First-principles data

According to r²SCAN+rVV10, the 2D heterostructure ZrNBr/WSi2N4 has a binding energy Eb of 17.44 meV Å⁻², an interlayer distance of 3.371 Å and an interface dipole (ID) of 0.03 eV.

According to r²SCAN+rVV10, the 2D heterostructure MoS2/WSSe has a binding energy Eb of 18.0 meV Å⁻², an interlayer distance of 3.49 Å and an interface dipole (ID) of 0.0776 eV.

According to r²SCAN+rVV10, PtSeTe on WSi2N4 has a binding energy Eb of 16.6 meV Å⁻², an interlayer distance of 3.60 Å and an interface dipole (ID) of 0.184 eV.

At the r²SCAN+rVV10 level, HfNI on HgI2 shows a binding energy Eb of 10.55 meV Å⁻², an interlayer distance of 3.773 Å and an interface dipole (ID) of -0.046 eV.

At the r²SCAN+rVV10 level, the 2D heterostructure HfS2/ZrNCl shows a binding energy Eb of 12.96 meV Å⁻², an interlayer distance of 3.319 Å and an interface dipole (ID) of 0.067 eV.

According to r²SCAN+rVV10, the 2D heterostructure In2Se3-tet/HfNI has a binding energy Eb of 13.5 meV Å⁻², an interlayer distance of 3.67 Å and an interface dipole (ID) of 0.0727 eV.

According to r²SCAN+rVV10, HfS3 on BiITe has a binding energy Eb of 13.90 meV Å⁻² and an interlayer distance of 3.538 Å.

At the r²SCAN+rVV10 level, the 2D heterostructure MoS2/MoTeSe shows a binding energy Eb of 17.60 meV Å⁻², an interlayer distance of 3.422 Å and an interface dipole (ID) of 0.019 eV.

At the r²SCAN+rVV10 level, the 2D heterostructure PtSe2/BiOI shows a binding energy Eb of 12.6 meV Å⁻², an interlayer distance of 3.61 Å and an interface dipole (ID) of 0.0478 eV.

According to r²SCAN+rVV10, the 2D heterostructure YOI/WTeS has a binding energy Eb of 13.6 meV Å⁻², an interlayer distance of 3.65 Å and an interface dipole (ID) of -0.105 eV.

According to r²SCAN+rVV10, the 2D heterostructure MoSi2N4/PtTeS has a binding energy Eb of 17.57 meV Å⁻², an interlayer distance of 3.251 Å and an interface dipole (ID) of -0.219 eV.

At the r²SCAN+rVV10 level, MoTe2 on WSi2N4 shows a binding energy Eb of 18.89 meV Å⁻², an interlayer distance of 3.616 Å and an interface dipole (ID) of 0.151 eV.

According to r²SCAN+rVV10, the 2D heterostructure CF/GaS has a binding energy Eb of 13.3 meV Å⁻² and an interlayer distance of 3.00 Å.

At the r²SCAN+rVV10 level, the 2D heterostructure In2Se3-tet/MoSe2 shows a binding energy Eb of 14.45 meV Å⁻², an interlayer distance of 3.508 Å and an interface dipole (ID) of -0.015 eV.

According to r²SCAN+rVV10, WTe2 on Mo0.75W0.25Se2 has a binding energy Eb of 17.33 meV Å⁻², an interlayer distance of 3.726 Å and an interface dipole (ID) of -0.052 eV.

At the r²SCAN+rVV10 level, the 2D heterostructure PtS2/SiH shows a binding energy Eb of 8.75 meV Å⁻², an interlayer distance of 2.73 Å and an interface dipole (ID) of 0.0358 eV.

According to r²SCAN+rVV10, the 2D heterostructure WTeSe/MoTeS has a binding energy Eb of 17.8 meV Å⁻², an interlayer distance of 3.40 Å and an interface dipole (ID) of -0.113 eV.

According to r²SCAN+rVV10, the 2D heterostructure Bi2Se3/In2Se3-oct has a binding energy Eb of 13.58 meV Å⁻² and an interlayer distance of 3.335 Å.

According to r²SCAN+rVV10, the 2D heterostructure InOBr/HfSe2 has a binding energy Eb of 10.9 meV Å⁻², an interlayer distance of 3.45 Å and an interface dipole (ID) of -0.0356 eV.

At the r²SCAN+rVV10 level, the 2D heterostructure ZrSe2/MoTeS shows a binding energy Eb of 15.7 meV Å⁻², an interlayer distance of 3.35 Å and an interface dipole (ID) of -0.00260 eV.

At the r²SCAN+rVV10 level, the 2D heterostructure WSTe/WSSe shows a binding energy Eb of 18.3 meV Å⁻², an interlayer distance of 3.80 Å and an interface dipole (ID) of -0.0560 eV.

At the r²SCAN+rVV10 level, the 2D heterostructure PtTeSe/Cu2WS4 shows a binding energy Eb of 13.58 meV Å⁻², an interlayer distance of 3.301 Å and an interface dipole (ID) of 0.046 eV.

According to r²SCAN+rVV10, the 2D heterostructure Mg(OH)2/MgAl2S4 has a binding energy Eb of 12.3 meV Å⁻² and an interlayer distance of 2.49 Å.

According to r²SCAN+rVV10, the 2D heterostructure HfSSe/WS2 has a binding energy Eb of 15.82 meV Å⁻², an interlayer distance of 3.427 Å and an interface dipole (ID) of 0.028 eV.

At the r²SCAN+rVV10 level, the 2D heterostructure MoTe2/SnSe shows a binding energy Eb of 21.25 meV Å⁻², an interlayer distance of 3.497 Å and an interface dipole (ID) of -0.008 eV.

According to r²SCAN+rVV10, the 2D heterostructure MoSeTe/PtS2 has a binding energy Eb of 16.0 meV Å⁻², an interlayer distance of 3.65 Å and an interface dipole (ID) of -0.171 eV.